First-principles data

With r2SCAN, we obtain for TmNiAl₂ (space group Cmcm, orthorhombic) a 5d-projected electron count per Tm site in the occupied bands of 2.2, a centroid of the occupied Tm 5d PDOS (E_F = 0) of -2.36 eV, a 3d-projected electron count per Ni site in the occupied bands of 8.9, a centroid of the occupied Ni 3d PDOS (E_F = 0) of -2.21 eV, a 3p-projected electron count per Al site in the occupied bands of 2.3 and a centroid of the occupied Al 3p PDOS (E_F = 0) of -2.96 eV.

With r2SCAN, we obtain for La₃Pt₂Sn₄ (space group C2/m, monoclinic) a 5s-projected electron count per Sn site in the occupied bands of 1.4, a centroid of the occupied Sn 5s PDOS (E_F = 0) of -7.65 eV, a 5p-projected electron count per Sn site in the occupied bands of 2.7 and a centroid of the occupied Sn 5p PDOS (E_F = 0) of -2.68 eV.

Calculations on Cs2Rb3AgCl6 (space group C2/m) with r²SCAN+rVV10 yield a 3p-projected electron count per Cl site in the occupied bands of 5.8 and a Cl 3p-band center vs. VBM (occupied states) of -1.59 eV.

Calculations on Pd₃GeAs (space group Pmc2₁, orthorhombic) with r2SCAN yield a 4d-projected electron count per Pd site in the occupied bands of 9.2, a centroid of the occupied Pd 4d PDOS (E_F = 0) of -3.59 eV, a 4s-projected electron count per Ge site in the occupied bands of 1.5, a centroid of the occupied Ge 4s PDOS (E_F = 0) of -9.16 eV, a 4p-projected electron count per Ge site in the occupied bands of 2.6 and a centroid of the occupied Ge 4p PDOS (E_F = 0) of -4.04 eV.

Calculations on Co₃NiAs₄ (space group Pm, monoclinic) with r2SCAN yield a 4p-projected electron count per As site in the occupied bands of 3.6 and a centroid of the occupied As 4p PDOS (E_F = 0) of -4.74 eV.

Calculations on C8H14AgNO5S (space group P-1) with r²SCAN+rVV10 yield a 4d-projected electron count per Ag site in the occupied bands of 9.9, an Ag 4d-band center vs. VBM (occupied states) of -2.07 eV, a 2p-projected electron count per C site in the occupied bands of 2.9, a C 2p-band center vs. VBM (occupied states) of -5.12 eV, a 2p-projected electron count per O site in the occupied bands of 4.9 and an O 2p-band center vs. VBM (occupied states) of -4.50 eV.

With r2SCAN, we obtain for ZnIn₆Ga (space group Amm2, orthorhombic) a 4s-projected electron count per Ga site in the occupied bands of 1.4, a centroid of the occupied Ga 4s PDOS (E_F = 0) of -5.18 eV, a 4p-projected electron count per Ga site in the occupied bands of 1.9 and a centroid of the occupied Ga 4p PDOS (E_F = 0) of -3.46 eV.

Calculations on ZrAgAu (space group P2₁/m, monoclinic) with r2SCAN yield a 4d-projected electron count per Zr site in the occupied bands of 3.2, a centroid of the occupied Zr 4d PDOS (E_F = 0) of -2.63 eV, a 4d-projected electron count per Ag site in the occupied bands of 9.7, a centroid of the occupied Ag 4d PDOS (E_F = 0) of -5.58 eV, a 5d-projected electron count per Au site in the occupied bands of 9.5 and a centroid of the occupied Au 5d PDOS (E_F = 0) of -5.47 eV.

Calculations on Y₃BiTe (space group Pnma, orthorhombic) with r²SCAN+rVV10 yield a 5s-projected electron count per Te site in the occupied bands of 1.6, a centroid of the occupied Te 5s PDOS (E_F = 0) of -12.70 eV, a 5p-projected electron count per Te site in the occupied bands of 4.4 and a centroid of the occupied Te 5p PDOS (E_F = 0) of -4.48 eV.

Calculations on Sr₂Ag₃InGe₄ (space group P4̄m2, tetragonal) with r2SCAN yield a 4d-projected electron count per Ag site in the occupied bands of 9.8, a centroid of the occupied Ag 4d PDOS (E_F = 0) of -5.26 eV, a 5s-projected electron count per In site in the occupied bands of 1.1, a centroid of the occupied In 5s PDOS (E_F = 0) of -6.38 eV, a 5p-projected electron count per In site in the occupied bands of 2.1 and a centroid of the occupied In 5p PDOS (E_F = 0) of -4.12 eV.

Calculations on SrIr (space group R-3m) with r²SCAN+rVV10 yield a 5d-projected electron count per Ir site in the occupied bands of 8.2 and a centroid of the occupied Ir 5d PDOS (E_F = 0) of -2.85 eV.

Calculations on WMoSeS₃ (space group P6̄m2, hexagonal) with r²SCAN+rVV10 yield a 5d-projected electron count per W site in the occupied bands of 4.9, a 4d-projected electron count per Mo site in the occupied bands of 5.2, a Mo 4d-band center vs. VBM (occupied states) of -3.35 eV, a 4p-projected electron count per Se site in the occupied bands of 4.2, a Se 4p-band center vs. VBM (occupied states) of -3.41 eV and a 3p-projected electron count per S site in the occupied bands of 4.3.

With r2SCAN, we obtain for BaLaZn₂Ge₂ (space group P3̄m1, trigonal) a 5p-projected electron count per Ba site in the occupied bands of 6.0, a centroid of the occupied Ba 5p PDOS (E_F = 0) of -13.95 eV, a 5d-projected electron count per La site in the occupied bands of 2.3, a centroid of the occupied La 5d PDOS (E_F = 0) of -2.21 eV, a 4f-projected electron count per La site in the occupied bands of 0.2 and a centroid of the occupied La 4f PDOS (E_F = 0) of -1.68 eV.

Calculations on LaCoAl₃ (space group Pnma, orthorhombic) with r2SCAN yield a 3p-projected electron count per Al site in the occupied bands of 2.1 and a centroid of the occupied Al 3p PDOS (E_F = 0) of -3.09 eV.

Calculations on Sr₂Si (space group P6₃/mmc, hexagonal) with r2SCAN yield a 3p-projected electron count per Si site in the occupied bands of 4.3 and a centroid of the occupied Si 3p PDOS (E_F = 0) of -1.53 eV.

With r2SCAN, we obtain for TiNb₂Rh (space group P4mm, tetragonal) a 3d-projected electron count per Ti site in the occupied bands of 2.8, a centroid of the occupied Ti 3d PDOS (E_F = 0) of -1.66 eV, a 4d-projected electron count per Nb site in the occupied bands of 4.2, a centroid of the occupied Nb 4d PDOS (E_F = 0) of -2.08 eV, a 4d-projected electron count per Rh site in the occupied bands of 8.3 and a centroid of the occupied Rh 4d PDOS (E_F = 0) of -3.24 eV.